Formula; Symmetry; Theory; ΔH_f [eV/atom]
rhombohedral Pb₂PoTe; R3̄m; r²SCAN+rVV10; -0.41